First-principles data

- Sr2AgFeO6 (space group I4/m): r2SCAN+U unit cell volume (Z = 2) 244.6 Å³
- monoclinic Ti$_2$MoNiSi$_4$ (space group Pm): MACE-MPA-0 (machine-learned potential) unit cell volume (8 atoms) 112.5 Å³
- rhombohedral La$_2$CCl (space group R$\bar{3}$m): DFT-r2SCAN unit cell volume (hexagonal axes) 284.2 Å³, number of atoms in the cell 12
- tetragonal MgInAlTe$_4$ (space group I$\bar{4}$): r2SCAN+rVV10 unit cell volume (14 atoms) 469.1 Å³
- triclinic C$_7$H$_6$N$_4$S$_3$ (space group P$\bar{1}$): PET-MAD-S 1.6+D3(BJ) (machine-learned potential) unit cell volume 484.0 Å³, number of formula units Z 2, volume per atom 12.10 Å³
- rhombohedral CsAcSe$_2$ (space group R$\bar{3}$m): r2SCAN+D3(BJ)-ATM unit cell volume (hexagonal axes) 458.1 Å³, number of formula units Z 3, volume per atom 38.18 Å³
- Mn3Cr3V2O16 (space group P1): r2SCAN+U unit cell volume 251.5 Å³, number of formula units Z 1, volume per atom 10.48 Å³
- TaNb3Pt2Si4 (space group Cm): DFT-r2SCAN unit cell volume 304.7 Å³, number of atoms in the cell 20
- orthorhombic ordered Sn$_{0.5}$Ge$_{0.5}$O$_2$ (space group Cmmm): MACE-MPA-0 (machine-learned potential) unit cell volume (12 atoms) 133.5 Å³
- rhombohedral NiTe (space group R$\bar{3}$m): r2SCAN+rVV10 unit cell volume (hexagonal axes) 251.9 Å³, number of formula units Z 6
- orthorhombic SnGe$_2$Se$_3$ (space group Immm): PET-OMat-S (machine-learned potential) unit cell volume 293.0 Å³, number of atoms in the cell 12
- rhombohedral Ga$_3$Al$_5$O$_{12}$ (space group R3c): DFT-r2SCAN unit cell volume (hexagonal axes) 1069 Å³, number of formula units Z 6, volume per atom 8.910 Å³
- ε-Fe: DFT-PBEsol unit cell volume 19.63 Å³, number of atoms in the cell 2, volume per atom 9.813 Å³
- monoclinic Cs$_7$KTl$_4$Mn$_4$Br$_{12}$Cl$_{12}$ (space group Cm): r2SCAN+rVV10 unit cell volume 2564 Å³, number of formula units Z 2, volume per atom 32.05 Å³
- trigonal Ta$_2$NbMo$_3$C$_3$ (space group P3m1): r2SCAN+D3(BJ)-ATM unit cell volume 117.7 Å³, number of formula units Z 1, volume per atom 13.07 Å³
- monoclinic Sc$_4$InAlN$_6$ (space group C2/m): DFT-r2SCAN unit cell volume (Z = 2) 266.3 Å³